DFT results

When NaSbTe2 (space group R-3m) is calculated with r2SCAN+rVV10, the unit cell volume (hexagonal axes, 12 atoms) is 372.0 Å³.